Calculated properties

## film of holmium nitride (100) [Fm-3m] on alumina(0001) [R-3c]
r²SCAN+rVV10 results
work of separation: 1.91 J/m²
shortest distance across: 1.86 Å
interface dipole: 0.290 eV

## interface between copper(111) and vanadium monoboride (111)
r²SCAN+rVV10 results
work of separation: 3.62 J/m²
work of adhesion (at most twice the metal's surface energy): 3.62 J/m²
contact angle: 18 degrees
spacing: 1.74 Å

## R-3m Bi2Te3(0001) on R-3m AgScO2(01-12)
r²SCAN+rVV10 results
work of separation: 0.365 J/m²
shortest distance across: 2.98 Å
interface dipole: 0.0387 eV

## C2/m BiSe2(10-1) on I4/mmm Pr2O2Te(101)
r²SCAN+rVV10 results
work of separation: 0.939 J/m²
shortest distance across: 2.31 Å

## I4/mmm In(110) on Fm-3m SrTe(100)
r²SCAN+rVV10 results
remark: this method failed a lab check: work of separation
work of separation: 0.45 J/m²

## film of lanthanum tristannide (100) [Pm-3m] on copper tantalum sulfide (100) [P-43m]
r²SCAN+rVV10 results
remark: this method failed a lab check: work of separation
work of separation: 1.05 J/m²

## Pnma YScO3(001) on C2/m Gd3BiO3(100)
r²SCAN+rVV10 results
work of separation: 1.99 J/m²
shortest distance across: 2.16 Å
interface dipole: -0.31 eV

## Zn(0001) on BP(110) (zinc blende structure)
r²SCAN+rVV10 results
remark: this method failed its lab check
work of separation: 0.95 J/m²
work of adhesion (at most twice the metal's surface energy): 0.95 J/m²
contact angle: 50 degrees